Calculated properties

crystal	symmetry	case	method	remark	calculated electronic band gap [eV]	measured
AlFeLa2O6	I4/m	(001) biaxial strain, ε∥ = +3%, ε⊥ = 0	HSE06	not the ground state; doubtful: two programs disagree under PBEsol	3.51	-
Ge4Ir3RhSr2	P-4m2	-	HSE06	-	0.00	-
AsBa2GaO	P21/m	-	r²SCAN+rVV10	-	0.16	-
CLiTl	F-43m	-	revM06	-	0.67	-
Fe4Hf3Sn4Ta	P-43m	-	r2SCAN	-	0.00	-
chalcopyrite BCuSe2	I-42d	ε_biax = +1% in the (100) plane	PBEsol	-	1.43	-
PtS8Sn2Zr	P3m1	-	DD-PBE0	-	1.22	-
ZrIr4Zn2Ge	P4/mmm	-	HSE06	-	0.00	-
DyK3Pm2Te6	C2/m	-	HSE06	4f levels left out	1.87	-
Co3Fe3Ni2	P2/m	(1+1) SL	LAK	-	0.00	-
B2O5Zn2	P-1	-	HSE06	-	5.76	-
C10H6Br2Cl2CuF2N2	P21/c	-	HSE06	-	3.30	-
Sc3Zr5	Cmmm	-	r2SCAN	-	0.00	-
RbDyTe2	R-3m	-	HSE06	4f levels left out	2.02	-
Mg0.938Cu0.062O	Fm-3m	random alloy	HSE06	-	3.29	-
Mg5ZnTe6	P-31m	+2% uniaxial strain along [0001], other dimensions held	HISS+SOC	-	0.57	-
Na3HoSi2O7	P63/m	-	HSE06	4f levels left out	5.72	-
UNi2Ge2	I4/mmm	+1% biaxial strain in the (100) plane	SCAN+rVV10	-	0.00	unstrained UNi2Ge2 (ThCr2Si2 type, I4/mmm): band gap 0 eV (a metal, no gap)
C8H10N2O6	P1	at 4.5 GPa	DD-RSH-CAM	-	6.00	-
AgAsF7	Imma	-	HSE06	-	3.03	-
AlInS3	R3c	-	mBJ	-	2.76	-
fcc calcium	-	under uniaxial strain of +1.5% in the [111] direction	LDA	-	0.00	unstrained Ca (fcc, Fm-3m): band gap 0 eV (a metal, no gap)
C3H3O3N2Br	P21/m	-	HSE06	-	4.13	-
OY3	P6322	-	r2SCAN	-	0.00	-
Cd2GaNaS4	I-42m	-	HSE06	-	2.77	-
Ca2RhTiO6	P21/c	-	HSE06	-	1.08	-
InSCl	R3m	-	HSE06+D3(BJ)	-	3.16	-
InSb3S2Te4	Pm	-	TASK	-	0.64	-
KCdCO3H	P-6m2	in the KCdCO3F lattice	PBE0	-	3.21	-
BaBr4Li2	I-42d	-	HSE06	-	5.77	-
Cl4FePd	I-4	parallel magnetic moments	HSE06	-	1.65	-
Cs4PRb2Sb	P-6m2	in the Cs4K2SbP lattice	HSE06	-	0.59	-